First-principles data

Cs₂UNp₂Te₆ (cesium uranium neptunium telluride) (space group No. 12) / hybrid DFT (HSE06) / calculated minimum direct energy gap 1.51 eV